[r²SCAN] Nb3Rh3Ir2 in Pmmm: optical dielectric constant (real part, 633 nm) = 2.6, imaginary part of the dielectric function at 633 nm = 38
[r²SCAN] Ca5Zn2Sn5 in Immm: optical dielectric constant (real part, 633 nm) = 4.2, imaginary part of the dielectric function at 633 nm = 22
[r²SCAN] Sc2Pt in P-62m: optical dielectric constant (real part, 633 nm) = -0.79, imaginary part of the dielectric function at 633 nm = 13
[r²SCAN] Ba2Pd4PtSn3 in P-4m2: optical dielectric constant (real part, 633 nm) = -4.6, imaginary part of the dielectric function at 633 nm = 12
[r²SCAN] AcAg2Zn3 in P6/mmm: optical dielectric constant (real part, 633 nm) = -6.1, imaginary part of the dielectric function at 633 nm = 19
[r²SCAN] MgRh3Al2 in P4/mmm: optical dielectric constant (real part, 633 nm) = -1.7, imaginary part of the dielectric function at 633 nm = 17
[r²SCAN] Y3Au2Ge4 in C2/m: optical dielectric constant (real part, 633 nm) = 1.3, imaginary part of the dielectric function at 633 nm = 20
[r²SCAN] Ca3IrAg in Fmmm: optical dielectric constant (real part, 633 nm) = -5.4, imaginary part of the dielectric function at 633 nm = 12
[r²SCAN] Mg6RhBi2 in P-62m: optical dielectric constant (real part, 633 nm) = -0.55, imaginary part of the dielectric function at 633 nm = 18
[r²SCAN] Ir2ZnGa2 in P4/mbm: optical dielectric constant (real part, 633 nm) = -4.8, imaginary part of the dielectric function at 633 nm = 15
[r2SCAN+U] BaTi2Nb2O6 in P4/mmm: optical dielectric constant (real part, 633 nm) = 6.1, imaginary part of the dielectric function at 633 nm = 12
[r²SCAN] Y4PdGe8 in Pmm2: optical dielectric constant (real part, 633 nm) = -0.44, imaginary part of the dielectric function at 633 nm = 18
[r²SCAN] WPt2Zn in P4/mmm: optical dielectric constant (real part, 633 nm) = -5.3, imaginary part of the dielectric function at 633 nm = 21
[r²SCAN] LaAg2Si2 in P4/nmm: optical dielectric constant (real part, 633 nm) = 2.9, imaginary part of the dielectric function at 633 nm = 21
[r²SCAN] NbFeIrPt in I-4m2: optical dielectric constant (real part, 633 nm) = 13, imaginary part of the dielectric function at 633 nm = 31
[r²SCAN] Ni2RuRh5 in I4/mmm: optical dielectric constant (real part, 633 nm) = -28, imaginary part of the dielectric function at 633 nm = 34
[r²SCAN] RhPdIn2 in P4/mmm: optical dielectric constant (real part, 633 nm) = -2.0, imaginary part of the dielectric function at 633 nm = 9.2
[r²SCAN] ScRhIr6 in Fm-3m: optical dielectric constant (real part, 633 nm) = -22, imaginary part of the dielectric function at 633 nm = 33
[r2SCAN+rVV10] La3SbTe2 in Immm: optical dielectric constant (real part, 633 nm) = 5.9, imaginary part of the dielectric function at 633 nm = 4.3
[r²SCAN] Mg5Au6Zn in Immm: optical dielectric constant (real part, 633 nm) = -32, imaginary part of the dielectric function at 633 nm = 17
[r²SCAN] Ti2AgSn in P4/mmm: optical dielectric constant (real part, 633 nm) = 3.3, imaginary part of the dielectric function at 633 nm = 19
[r²SCAN] La3Rh2Cu4 in C2/m: optical dielectric constant (real part, 633 nm) = 2.4, imaginary part of the dielectric function at 633 nm = 24
[r²SCAN] WCrNiIr in Pmmm: optical dielectric constant (real part, 633 nm) = 4.9, imaginary part of the dielectric function at 633 nm = 43
[r²SCAN] BaMgAlSn2 in I-4m2: optical dielectric constant (real part, 633 nm) = 9.6, imaginary part of the dielectric function at 633 nm = 22